DFT results

Crystal  Space group  Method  Result  expt.
Sm(HCO2)3  R3m  r²SCAN shifted to the HSE06 gap  refractive index at 589 nm (across c) 1.73; refractive index at 589 nm (along c) 1.71  -
Mg3FeO4  Fmmm, #69  r²SCAN+U shifted to the HSE06 gap  refractive index at 589 nm (along a) 1.88; refractive index at 589 nm (along b) 1.86; refractive index at 589 nm (along c) 1.84  -
Cs2HfIBr5  I4mm, #107  r²SCAN shifted to the HSE06 gap with spin–orbit coupling  refractive index at 589 nm (across c) 1.96; refractive index at 589 nm (along c) 2.00  -
Y3CoO6  Cmc2_1, #36  r²SCAN+U shifted to the HSE06 gap  refractive index at 589 nm (along a) 1.98; refractive index at 589 nm (along b) 2.04; refractive index at 589 nm (along c) 2.11  -
AgBiMo2O8  I-4, #82  r²SCAN shifted to the HSE06 gap with spin–orbit coupling  refractive index at 589 nm (across c) 2.53; refractive index at 589 nm (along c) 2.40  -
Cu2ZnF6  Pnnm, #58  r²SCAN shifted to the HSE06 gap  refractive index at 589 nm (along a) 1.53; refractive index at 589 nm (along b) 1.56; refractive index at 589 nm (along c) 1.58  -
LiTlTc2O8  C2/m  r²SCAN shifted to the HSE06 gap  refractive index at 589 nm (at 13° from a) 2.08; refractive index at 589 nm (at 19° from c) 2.13; refractive index at 589 nm (along b) 2.16  -
Hg2ZnS3  P3m1  r²SCAN shifted to the HSE06 gap  refractive index at 589 nm (across c) 2.70; refractive index at 589 nm (along c) 2.90  -
Bi14O16(SO2)(SO4)4  C2, #5  r²SCAN shifted to the HSE06 gap with spin–orbit coupling  refractive index at 589 nm (at 51° from a) 2.17; refractive index at 589 nm (along b) 2.36; refractive index at 589 nm (at 22° from c) 2.38  -
ordered Rb0.5K0.5FeS2  C2, #5  r²SCAN+rVV10 shifted to the HSE06 gap  refractive index at 589 nm (along b) 2.32; refractive index at 589 nm (nearly perpendicular to the bc plane) 2.39; refractive index at 589 nm (at 5° from c) 2.72  -
BaFe4Sb2O12  I4/m, #87  r²SCAN+U shifted to the HSE06 gap  refractive index at 589 nm (across c) 2.08; refractive index at 589 nm (along c) 2.17  -
Na2HfTe3  C2/m, #12  r²SCAN shifted to the HSE06 gap with spin–orbit coupling  refractive index at 589 nm (nearly perpendicular to the ab plane) 3.03; refractive index at 589 nm (at 3° from a) 3.94; refractive index at 589 nm (along b) 3.97  -
RbKTlCl3  P2_1/m, #11  r²SCAN+rVV10 shifted to the HSE06 gap  refractive index at 589 nm (along b) 1.77; refractive index at 589 nm (at 24° from a) 1.78; refractive index at 589 nm (at 10° from c) 1.80  -
SrSn3S4  Pm  r²SCAN+rVV10 shifted to the HSE06 gap  refractive index at 589 nm (at 27° from a) 3.69; refractive index at 589 nm (at 29° from c) 3.93; refractive index at 589 nm (along b) 4.47  -
IOCl  P2_1/c, #14  r²SCAN+rVV10 shifted to the HSE06 gap  refractive index at 589 nm (at 19° from c) 1.96; refractive index at 589 nm (along b) 2.50; refractive index at 589 nm (at 46° from a) 2.65  -
C12H16CdK2N12O16  C2/m, #12  r²SCAN+rVV10 shifted to the HSE06 gap  refractive index at 589 nm (at 25° from c) 1.47; refractive index at 589 nm (along b) 1.79; refractive index at 589 nm (at 33° from a) 1.82  -
Tl2CdCl2F2  I4/mmm, #139  r²SCAN shifted to the HSE06 gap  refractive index at 589 nm (across c) 2.01; refractive index at 589 nm (along c) 2.00  -
CsLaPo2  R-3m, #166  r²SCAN shifted to the HSE06 gap with spin–orbit coupling  refractive index at 589 nm (across c) 3.55; refractive index at 589 nm (along c) 2.96  -
Na2ThBr6  Pnnm, #58  r²SCAN+rVV10 shifted to the HSE06 gap  refractive index at 589 nm (along a) 1.80; refractive index at 589 nm (along b) 1.82; refractive index at 589 nm (along c) 1.81  -
Sr2PbMnO6  P2_1/c, #14  r²SCAN+U shifted to the HSE06 gap  refractive index at 589 nm (perpendicular to the ab plane) 2.82; refractive index at 589 nm (along a) 2.85; refractive index at 589 nm (along b) 2.85  -
YInO3  P6_3/mmc, #194  r²SCAN shifted to the HSE06 gap  refractive index at 589 nm (across c) 1.98; refractive index at 589 nm (along c) 1.96  -
ordered Ba0.25Ca0.75Br2  R-3m, #166  r²SCAN+rVV10 shifted to the HSE06 gap  refractive index at 589 nm (across c) 1.81; refractive index at 589 nm (along c) 1.77  -
Mn2VO4  P1, #1  r²SCAN+U shifted to the HSE06 gap  refractive index at 589 nm (at 44° from a) 1.95; refractive index at 589 nm (at 26° from c) 2.10; refractive index at 589 nm (at 46° from a) 2.16  -
C15H10BrFO  P-1  r²SCAN+rVV10 shifted to the HSE06 gap  refractive index at 589 nm (at 17° from b) 1.61; refractive index at 589 nm (at 21° from a) 1.93; refractive index at 589 nm (at 31° from c) 2.43  -
parafransoletite (Ca3Be2(HPO4)2(PO4)2·4H2O)  -  r²SCAN shifted to the HSE06 gap  refractive index at 589 nm (along b) 1.58; refractive index at 589 nm (at 21° from c) 1.58; refractive index at 589 nm (at 14° from a) 1.61  refractive index 1.588 (parafransoletite, at 589 nm, greatest principal value)
Cu3(P2O7)2  P-1, #2  r²SCAN shifted to the HSE06 gap  refractive index at 589 nm (nearly perpendicular to the ab plane) 0.34; refractive index at 589 nm (at 15° from b) 2.37; refractive index at 589 nm (at 34° from a) 2.55  -
Li2TcBr6  R-3  r²SCAN+rVV10 shifted to the HSE06 gap  refractive index at 589 nm (across c) 2.34; refractive index at 589 nm (along c) 2.32  -
Li2Ce2O2TeSe  P4mm  r²SCAN shifted to the HSE06 gap  refractive index at 589 nm (across c) 2.28; refractive index at 589 nm (along c) 2.23  -
LiRaAs  P6_3/mmc, #194  r²SCAN+rVV10 shifted to the HSE06 gap  refractive index at 589 nm (across c) 3.65; refractive index at 589 nm (along c) 3.53  -
C8H9N5O2S  P-1, #2  r²SCAN+rVV10 shifted to the HSE06 gap  refractive index at 589 nm (at 31° from b) 1.64; refractive index at 589 nm (at 36° from c) 1.80; refractive index at 589 nm (at 26° from a) 2.01  -
OsC6N4H8Cl4  P-1, #2  r²SCAN+rVV10 shifted to the HSE06 gap  refractive index at 589 nm (at 22° from b) 1.95; refractive index at 589 nm (at 32° from a) 2.09; refractive index at 589 nm (at 59° from a) 2.26  -
TlNpSnBr6  P-31c  r²SCAN+rVV10 shifted to the HSE06 gap  refractive index at 589 nm (across c) 2.03; refractive index at 589 nm (along c) 2.01  -